{"formula": "LaIrZn11", "sg": "C2/m", "xc": "DFT (r2SCAN)", "stiffness coefficient c44 [GPa]": 79.0, "stiffness coefficient c55 [GPa]": 48.3, "stiffness coefficient c66 [GPa]": 30.9, "stiffness coefficient c15 [GPa]": -0.1, "stiffness coefficient c25 [GPa]": 1.9, "stiffness coefficient c35 [GPa]": 5.2}
{"formula": "NaBiSe2", "sg": "Fd-3m", "experiment": "NaBiSe2 (NaCl type, disordered cations, Fm-3m): density = 6.4 g/cm³ (powder, pycnometer)", "xc": "r²SCAN+rVV10", "crystal density [g/cm^3]": 6.15, "formation energy with respect to competing phases [meV per atom]": -76, "atomisation energy per atom [eV/atom]": 3.13}
{"formula": "Pt2RhSn", "sg": "P4/mmm", "xc": "PBEsol + SOC", "λep": 0.38, "proportion of the total e-ph coupling strength λ carried by the three lowest-lying branches [%]": 39, "Tc [K]": 0.15, "Tc (anisotropic) [K]": 0.22, "McMillan Tc [K]": 0.17, "critical temperature Tc estimated with the Allen–Dynes equation [K]": 0.17}
{"formula": "SrVTeO6", "sg": "P-31c", "case": "at 600 K", "xc": "DFT (r2SCAN)", "frequency ω at which the normalized cumulative κL of 100 nm grains reaches 50% [cm-1]": 67, "frequency ω at which the normalized cumulative κL of 100 nm grains reaches 90% [cm-1]": 293}
{"formula": "ErAgPb", "sg": "P-62m", "xc": "r²SCAN + SOC", "remark": "The undoped crystal's own electrons and holes change the coefficient by 10 μV/K or more up to 10²⁰ per cm³ at 300 K, up to 10²¹ at 600 K and up to 10²¹ at 900 K, and the second set's often at heavier doping and lower temperature too. Those values, of which some even have their sign reversed, hang on the overlap, and on giving electrons and holes the same relaxation time. r2SCAN can close a real gap. In the DFT code and without spin-orbit coupling, HSE06 gives these bands no gap", "intrinsic electrical conductivity divided by the relaxation time at 300 K [×10¹⁸ per Ω m s]": 38, "intrinsic electrical conductivity divided by the relaxation time at 600 K [×10¹⁸ per Ω m s]": 40, "intrinsic electrical conductivity divided by the relaxation time at 900 K [×10¹⁸ per Ω m s]": 43}
{"formula": "CmS2", "sg": "P2_1/m", "xc": "PBEsol+SOC", "highest spin magnetic moment among all atomic sites [μ_B]": 6.349, "highest atom-resolved orbital moment mL in absolute value [μ_B]": 0.091}
{"formula": "Mn3FeO8", "sg": "R-3m", "xc": "r²SCAN+U+rVV10", "opposite-spin valence band edge below the VBM [eV]": 0.24, "energy of the other spin channel's band edge above the conduction band minimum [eV]": 0.29}
{"formula": "a-O0.6Y0.4", "case": "Sc_Y center", "xc": "hybrid DFT (HSE06)", "remark": "this method missed its lab check; a learned potential made the glass; only 3 of 6 sites gave a value", "σ of the vertical level E − EV over sites, q = +1 → 0 [eV]": 0.33}
{"formula": "Na5Co2S5", "sg": "I4mm", "xc": "DFT (r2SCAN)", "average QTAIM atomic volume of Na [Å³]": 9.9, "average QTAIM atomic volume of Co [Å³]": 12.5, "average QTAIM atomic volume of S [Å³]": 34.7}
{"formula": "TbGaTeO6", "sg": "P312", "xc": "DFT (r2SCAN)", "average electron effective mass [m_e]": 0.48}
{"formula": "VOF3", "sg": "P2_1/c", "xc": "r²SCAN+rVV10", "average QTAIM atomic volume of V [Å³]": 6.3, "average QTAIM atomic volume of O [Å³]": 12.4, "average QTAIM atomic volume of F [Å³]": 13.4}
{"formula": "CdZn2Te3", "sg": "C2221", "xc": "DFT (PBEsol)", "min. optical phonon freq. at Γ (imag. as negative) [cm-1]": 37.78}
{"formula": "CuF2", "sg": "Pbca", "xc": "r²SCAN shifted to the HSE06 gap", "direct optical absorption onset E_onset at 1 μm⁻¹ [eV]": 5.02, "calculated offset of the absorption onset above the band gap [eV]": 0.06, "direct optical absorption onset E_onset at 10 μm⁻¹ [eV]": 5.05, "direct optical absorption coefficient α at λ = 589 nm [per μm]": 0.00, "ideal solar conversion efficiency of a 0.5 micron thick PV cell without phonon-assisted absorption [%]": 0.0}
{"formula": "CrRu3", "sg": "Pm-3m", "xc": "MACE-MPA-0 (machine-learned potential)", "arithmetic mean of the Voigt and Reuss shear moduli [GPa]": 147.6, "Young's modulus (Voigt–Reuss–Hill average) [GPa]": 373.8, "elastic stiffness c11 [GPa]": 403.3, "elastic stiffness c12 [GPa]": 197.5, "elastic stiffness c44 [GPa]": 188.0, "Poisson's ratio from the Hill-averaged bulk and shear moduli": 0.266}
{"formula": "K2MnV2O7", "sg": "P-42_1m", "xc": "r²SCAN+U", "magnetic moment [μB per atom]": 0.00}
{"formula": "C4F12P2", "sg": "P-1", "case": "at a pressure of 1.5 GPa", "xc": "r²SCAN+D3(BJ)", "remark": "doubtful", "volume [Å³ per atom]": 12.1}